Calculated properties

Cs2Rb4OTe2 (C2/m) by DFT-HSE06 (remark: doubtful: it includes the strain energy of another functional's geometry) -> excess enthalpy over a mechanical mixture of P3̄m1 Cs₆OTe₂ and P3̄m1 Rb₆OTe₂ 5.357 meV atom⁻¹